Calculated properties

Within r²SCAN, huanzalaite (MgWO4) is found to have a unit-cell volume (Z = 2) of 131.2 Å³ and a volume per atom of 10.93 Å³. Pb2Cd2SeSTe2 (Pm) was studied in GGA-PBEsol, where its conventional cell volume equals 215.8 Å³ and its number of atoms in the cell equals 8. Within OFR2, monoclinic Ba3SrAg4S6 (Cm, No. 8) is found to have a cell volume V of 679.8 Å³ and a number of formula units Z of 2. Within rVV10, cubic RuPtCuAl (F-43m, No. 216) is found to have a unit cell volume (16 atoms) of 232.0 Å³. tetragonal HgAl2Te4 (I-4, No. 82) was studied in HSEsol, where its volume of the conventional unit cell (Z = 2) equals 441.7 Å³. orthorhombic Zn3S2Se (Pmn2_1, No. 31) was studied in r²SCAN, where its unit cell volume (Z = 2) equals 246.9 Å³ and its volume per atom equals 20.58 Å³. Within r²SCAN, cubic Sc3MnO (Pm-3m, No. 221) is found to have a conventional cell volume of 86.00 Å³, a number of atoms in the cell of 5 and a volume per atom of 17.20 Å³. ZnTe (F-43m) was studied in Stillinger-Weber (force field), where its cell volume (8 atoms) equals 227.1 Å³ and its volume per atom equals 28.39 Å³. tetragonal HoBi2O4Cl (P4/mmm, No. 123) was studied in r²SCAN, where its unit cell volume equals 132.8 Å³, its number of atoms in the cell equals 8 and its volume per atom equals 16.60 Å³. Within r²SCAN, tetragonal CoBe2Si3 (I4cm, No. 108) is found to have a volume of the conventional unit cell (Z = 4) of 283.2 Å³. Within r²SCAN, orthorhombic MgZnSeTe (Pmm2, No. 25) is found to have a volume of the unit cell of 110.4 Å³ and a number of formula units Z of 1. Within GGA-PBEsol, Y5Pb3 (P63/mcm) is found to have a unit cell volume of 454.4 Å³, a number of formula units Z of 2 and a volume per atom of 28.40 Å³. Within r²SCAN, hexagonal Y3Ni2Si2I (P6_3/mmc, No. 194) is found to have a unit cell volume (Z = 2) of 343.2 Å³. Within r2SCAN+D4, rhombohedral TiMo6S14Cl12 (R-3m, No. 166) is found to have a unit cell volume (hexagonal axes, 99 atoms) of 2404 Å³. Within r²SCAN, WCr3Ir4 (I4/mmm) is found to have a volume of the conventional unit cell of 224.0 Å³ and a number of atoms in the cell of 16. Within r2SCAN+SOC, monoclinic LaYCu2S2Te2 (Pc, No. 7) is found to have a volume of the unit cell (Z = 2) of 364.4 Å³. Mg2HgHf3Ti3Ag3 (Cmm2) was studied in r²SCAN, where its volume of the conventional unit cell (24 atoms) equals 459.6 Å³. hexagonal Cu3Ge (P-6m2, No. 187) was studied in MACE-MPA-0 (machine-learned potential), where its cell volume equals 53.64 Å³ and its number of formula units Z equals 1. monoclinic TaCr2Mo8 (C2/m, No. 12) was studied in GGA-PBEsol, where its conventional cell volume (Z = 2) equals 326.1 Å³. monoclinic C10H16N2O3S4 (C2/c, No. 15) was studied in r2SCAN+D3(BJ), where its unit cell volume equals 1430 Å³ and its number of formula units Z equals 4. Within r²SCAN, trigonal HfTeSe (P3m1, No. 156) is found to have a unit cell volume (Z = 1) of 88.68 Å³. rhombohedral Rb2ScInBr6 (R-3, No. 148) was studied in PET-MAD-S 1.6 (machine-learned potential), where its unit cell volume (hexagonal axes, Z = 3) equals 1103 Å³. monoclinic Zn3CdS3Se (Cm, No. 8) was studied in optB88-vdW, where its cell volume V (16 atoms) equals 361.4 Å³. Within PET-OMAD-S (machine-learned potential), Rh2CuGe (Fm-3m) is found to have a cell volume V of 205.8 Å³ and a number of atoms in the cell of 16. F (R-3m) was studied in r2SCAN+D3(BJ) (remark: doubtful: two programs disagree under rVV10), where its cell volume (hexagonal axes) equals 86.42 Å³, its number of atoms in the cell equals 6 and its volume per atom equals 14.40 Å³. monoclinic Co3Ga2Ge2 (C2/m, No. 12) was studied in GGA-PBEsol (remark: doubtful: it relaxed to a cell whose proportions differ from the given one's by over 8%), where its volume of the unit cell (14 atoms) equals 179.5 Å³ and its volume per atom equals 12.82 Å³. wurtzite MgTe (P63mc) was studied in r2SCAN+D3(BJ)-ATM, where its conventional cell volume equals 133.3 Å³, its number of atoms in the cell equals 4 and its volume per atom equals 33.32 Å³. trigonal Sr2Ag6In (P-3m1, No. 164) was studied in PET-OMAD-S (machine-learned potential), where its unit cell volume equals 200.7 Å³ and its number of formula units Z equals 1. Within GGA-PBEsol, tetragonal Na2AlGaSe4 (I-42m, No. 121) is found to have a volume of the conventional unit cell of 358.1 Å³ and a number of formula units Z of 2. Within MACE-MPA-0 (machine-learned potential), monoclinic In3SnBi (P2_1/m, No. 11) (remark: doubtful: it relaxed to a cell whose proportions differ from the given one's by over 8%) is found to have a unit-cell volume (Z = 2) of 287.7 Å³. Within GGA-PBEsol, trigonal LaZrCo2Ge2 (P-3m1, No. 164) is found to have a unit cell volume of 107.0 Å³ and a number of atoms in the cell of 6. Within r2SCAN+rVV10, GeNbO4 (C2/m) is found to have a volume of the conventional unit cell (Z = 4) of 251.0 Å³.